Calculated properties

We ran r²SCAN+rVV10 on Co3Ag3Sb4 in Pm and found that its conventional cell volume is 1295 Å³ and its number of formula units Z is 7.